DFT results

stannite Cu2CdSnS4, sulfur vacancy, at the defect's most favorable μ limit | r2SCAN with HSE06 band edges (remark: further charges may be stable) | formation energy (E_F = E_g/2) 0.90 eV